DFT results

Ba2PtTiO6 in Fm-3m, at 300 K
functional: r2SCAN
median free path (heat carriers): 46 nm
median speed (heat carriers): 3.2 km/s
median lifetime (heat carriers): 11 ps

LaCu2Al3 in Cmcm
functional: r2SCAN
absorption of a small sphere in water (400 to 700 nm): 13 μm²/μm³
absorption of a small sphere in water (700 to 1350 nm): 3.9 μm²/μm³